Simulation summary

According to r2SCAN+rVV10 with HSE06 band edges, Zn substituting for In (Zn_In) in InBr3 (indium tribromide) (R-3) has a (+/0) CTL above the VBM of 0.68 eV, a donor ionization energy (+/0) of 3.12 eV, an acceptor ionization energy (0/-) of 0.92 eV and a (0/-) CTL below the CBM of 2.88 eV.